* Na$_{3}$VOS$_{3}$ in Pnma, No. 62, temperature: 300: Boltzmann equation in PET-MAD, on a structure that the potential relaxed and DFT didn't mean width of the phonons, as a share of their frequency, at 300 K by the Boltzmann equation in a learned potential 7.47 %, share of the lattice thermal conductivity that is tunnelling between modes at 300 K by the Boltzmann equation in a learned potential 27.59 %, share of the heat-carrying phonons' scattering that is by four-phonon collisions at 300 K by the Boltzmann equation in a learned potential 23.6 %, free path beyond which half of the heat is carried at 300 K by the Boltzmann equation in a learned potential 7.8 nm
* CsLiV$_{2}$Si$_{4}$O$_{12}$ in C2/m, No. 12, temperature: 300: Boltzmann equation in PET-OMat, on a structure that the potential relaxed and DFT didn't mean width of the phonons, as a share of their frequency, at 300 K by the Boltzmann equation in a learned potential 1.44 %, share of the lattice thermal conductivity that is tunnelling between modes at 300 K by the Boltzmann equation in a learned potential 6.88 %, share of the heat-carrying phonons' scattering that is by four-phonon collisions at 300 K by the Boltzmann equation in a learned potential 6.2 %, free path beyond which half of the heat is carried at 300 K by the Boltzmann equation in a learned potential 13.7 nm